CaIn2P2 (0001) [P6_3/mmc] on top of SrMg2Bi2 (0001) [P-3m1] was studied in r2SCAN+rVV10 with HSE06 band edges, where its CBO (CaIn2P2 − SrMg2Bi2) equals 0.36 eV.

Within SevenNet-0 (machine-learned potential), Pd5FeRu2 [I4/mmm, #139] (remark: not the ground state) is found to have a softest optical mode frequency at q = 0 (negative if unstable) of -187.3 cm-1.

Ag8Sb5As3S16 [P1] was studied in r2SCAN shifted to the HSE06 gap, where its computed absorption onset relative to the band gap equals 0.07 eV, its direct absorption onset at α = 10 μm⁻¹ equals 2.51 eV, its absorption coefficient at 589 nm from direct transitions equals 3.4 per μm and its photovoltaic efficiency limit of a 0.5 μm film from direct optical transitions equals 23.0 %.

Within r2SCAN+rVV10, PuCs4Cl7 [C2/m, #12] is found to have a m_e* (DOS) of 7.3 mₑ, an effective DOS N_c (T = 300 K) of 4.9e+20 cm^-3, an energy of the next same-spin conduction band above the lowest conduction band of 0.05 eV, an energy separation to the opposite-spin conduction band minimum of 1.59 eV, a m_dh* of 11 mₑ and a VB effective density of states at 300 K of 8.7e+20 cm^-3.

AlAg2AsS4 [P1, #1] was studied in WC, where its computed widest DOS gap near the Fermi level E_F equals 1.093 eV and its computed energy gap between occupied and unoccupied states equals 1.093 eV.

Electron carriers in NH4LiPO3F [P2_1/c, #14] was studied in r2SCAN+SOC, where its thermoelectric power (TEP) at 900 K with doping of 1e+18 per cubic centimetre equals -555 μV K⁻¹, its thermoelectric power (TEP) at 900 K with doping of 1e+19 per cubic centimetre equals -358 μV K⁻¹ and its thermoelectric power (TEP) at 900 K with doping of 1e+20 per cubic centimetre equals -172 μV K⁻¹.

Within Boltzmann equation in PET-MAD, on a structure that the potential relaxed and DFT didn't, BeCa2N2 [I4/mmm, #139] (temperature: 300) is found to have a mean phonon thermal conductivity κ_ph at 300 K from the Peierls-Boltzmann equation with a learned interatomic potential of 14.14 W/(m·K), a κ_L along the highest-κ_L direction (BTE, MLIP, 300 K) of 15.00 W/(m·K), a min. principal κ_L (300 K, BTE, MLIP) of 12.42 W/(m·K), a κ_L anisotropy (max/min) at 300 K from the phonon BTE with an ML potential of 1.21, a κ_L,avg (300 K, isotopically pure, BTE, MLIP) of 14.63 W/(m·K) and an average phonon linewidth-to-frequency ratio at 300 K from the Boltzmann transport equation with a machine-learned interatomic potential of 1.26 %.

Within DFT (PBEsol), IrRuZrSc [F-43m, #216] (remark: doubtful) is found to have a ⟨v_F⟩ of 3.566 10⁵ m/s.

Within r2SCAN meta-GGA, PdNiTe(100) [P4/nmm, #129] (no spin) is found to have an E_vac − E_F of 4.69 eV.

Ir2MgLa2 [Immm, #71] was studied in r2SCAN meta-GGA, where its wavelength of the dip in R(λ) equals 490 nm and its reflectance at the dip minimum equals 44 %.

Mg2La6Ca [C2/m, #12] was studied in r2SCAN meta-GGA, where its stiffness coefficient c44 equals 24.8 GPa, its stiffness coefficient c55 equals 15.6 GPa, its stiffness coefficient c66 equals 22.6 GPa, its stiffness coefficient c15 equals -6.6 GPa, its stiffness coefficient c25 equals 1.3 GPa and its stiffness coefficient c35 equals 6.2 GPa.

CrYCl6 [C2, #5] was studied in r2SCAN+SOC, where its magnetocrystalline anisotropy constant equals 0.0043 MJ/m³, its magnetocrystalline anisotropy (MCA) equals 0.0055 meV per magnetic atom and its spin contribution to the magnetization equals 0.17 T.

MgAg2GeS4(112) [I-4, #82] (outermost layer S, subsurface Ag2MgGe, from the bulk band edges) was studied in r2SCAN meta-GGA, where its surface IP equals 6.98 eV.

P4/mmm TiAl(101) on Fddd RuGa2(010) was studied in r2SCAN+rVV10 with HSE06 band edges (remark: this method failed a lab check: a barrier's change between two metals on one substrate), where its Φ_Bn equals 0.629 eV and its Φ_Bp equals -0.0396 eV.

ordered AgSn0.5Ge0.5S2 [Ama2, #40] was studied in r2SCAN meta-GGA, where its abs(C_Q) for Ge equals 14.8 MHz and its highest ν_NQR(Ge) equals 2.36 MHz.

Within HSE06+SOC, p-type carriers in YBr3 [R-3, #148] is found to have a thermoelectric power (TEP) at 600 K with doping of 1e+18 per cubic centimetre of 649 μV K⁻¹, a thermoelectric power (TEP) at 600 K with doping of 1e+19 per cubic centimetre of 451 μV K⁻¹, a thermoelectric power (TEP) at 600 K with doping of 1e+20 per cubic centimetre of 260 μV K⁻¹ and a thermoelectric power (TEP) at 600 K with doping of 1e+21 per cubic centimetre of 108 μV K⁻¹.